DFT results

monoclinic Cs₃(SeH)Se in No. 14 by r2SCAN+rVV10 -> cell volume V (24 atoms) 880.8 Å³